SrZrP2O8 (space group P-3m1) by r2SCAN => formation energy from the elements -3.10 eV per atom
SrZnO₂ (space group Cmcm, no. 63) by BLYP => formation energy from the elements -2.44 eV per atom
YCuSi (space group P-6m2) by HSE06 (remark: doubtful: it includes the strain energy of another functional's geometry) => formation energy from the elements -0.69 eV per atom
In₅BP₂As₄ (space group P4mm, no. 99) by HSE06 (remark: doubtful: it includes the strain energy of another functional's geometry) => formation energy from the elements 0.19 eV per atom
WMoS4 (space group Pc) by rev-vdW-DF2 => formation energy from the elements -0.93 eV per atom
InCu2Sb (space group P4/mmm) by PET-OMAD-S (machine-learned potential) => formation energy from the elements 0.22 eV per atom
CaZn₂Al₂Ge₂ (space group P6̄m2, no. 187) by r2SCAN => formation energy from the elements -0.30 eV per atom
Zn₂Ti₃O₈ (space group P4₃32, no. 212) by r2SCAN => formation energy from the elements -2.82 eV per atom
ZnCuSi (space group F4̄3m, no. 216) by PBEsol => formation energy from the elements 0.07 eV per atom
LaTiBiO6 (space group P312) by optB88-vdW (remark: doubtful: it includes the strain energy of another functional's geometry) => formation energy from the elements -2.61 eV per atom
ordered Ba₀.₇₅Ca₀.₂₅ (space group Fm3̄m, no. 225) by WC => formation energy from the elements 0.01 eV per atom
NbV₇C₈ (space group P3m1, no. 156) by LDA => formation energy from the elements 0.02 eV per atom